Ti(10-11) grown on LiPd(10-11)
functional: r2SCAN+rVV10
ideal work of separation (W_sep): 3.24 J m⁻²
d_min (film–substrate): 2.42 angstrom
CPD: 0.229 eV

MoO3(100) grown on Cu2SiSe3(010)
functional: r2SCAN+rVV10
ideal work of separation (W_sep): 0.60 J m⁻²
d_min (film–substrate): 1.67 angstrom
interfacial dipole energy: 1.46 eV

cubic ZnS(110) grown on CuAlS2(110), fit 3
functional: r2SCAN+rVV10
ideal work of separation (W_sep): 0.296 J m⁻²
d_min (film–substrate): 2.34 angstrom
interfacial dipole energy: -0.361 eV

Ni(111)–Ta2O5(111) interface
functional: r2SCAN+rVV10
remark: this method failed a lab check: a work of adhesion's change between two substrates
separation work: 1.31 J m⁻²
work of adhesion Wad (at most 2γ_metal): 1.31 J m⁻²
equilibrium contact angle: 118 °